Simulation summary

We ran r2SCAN on TaNb4Mn4P4 in I4/m and found that its volume of the conventional unit cell (26 atoms) is 357.5 Å³.
When rhombohedral As2Te3 is calculated with r2SCAN, the volume of the conventional unit cell (hexagonal axes, 15 atoms) is 442.3 Å³ and the volume per atom is 29.49 Å³.
When VMo in Fd-3m is calculated with HSE03, the volume of the conventional unit cell is 226.6 Å³ and the number of atoms in the cell is 16.
We ran PET-OMat-S (machine-learned potential) on Hf2TaNbC4 in P2/m and found that its volume of the conventional unit cell is 94.90 Å³, its number of atoms in the cell is 8 and its volume per atom is 11.86 Å³.
We ran r2SCAN on LiTiRuO4 in Imm2 and found that its volume of the conventional unit cell is 287.0 Å³, its number of atoms in the cell is 28 and its volume per atom is 10.25 Å³.
We ran SCAN on inverse perovskite LiBaH3 and found that its volume of the conventional unit cell is 64.15 Å³ and its number of formula units Z is 1.
We ran r2SCAN on YZr5C2N in P3m1 and found that its volume of the conventional unit cell (9 atoms) is 159.5 Å³.
When Na2B4O7 in C2 is calculated with r2SCAN, the volume of the conventional unit cell (26 atoms) is 283.7 Å³.